Calculated properties

We ran r2SCAN on AsCoK (P4/nmm) and found that its unit cell volume (Z = 2) is 161.8 Å³.
We ran r2SCAN on BiMn2Se (C2/m) and found that its conventional cell volume (Z = 2) is 178.9 Å³.
When InN3Sc2 (P2_1/m) is calculated with PET-MAD-S 1.6+D3(BJ) (machine-learned potential), the cell volume V is 139.3 Å³ and the number of atoms in the cell is 12.
When PbSe2 (I4/mcm) is calculated with BEEF-vdW, the cell volume (12 atoms) is 343.2 Å³.
We ran PBEsol on Mg5Zn (Amm2) and found that its unit cell volume (12 atoms) is 248.4 Å³.
When Ba2S2Se2Sn (P2_1/m) is calculated with r2SCAN, the cell volume is 447.8 Å³ and the number of atoms in the cell is 14.
We ran PET-OMat-S (machine-learned potential) on Ta2W3TiC6 (P4mm) and found that its volume of the unit cell is 128.5 Å³ and its number of atoms in the cell is 12.
We ran HSE06 on CdHfRu2 (P4/mmm) and found that its cell volume V is 65.49 Å³ and its number of formula units Z is 1.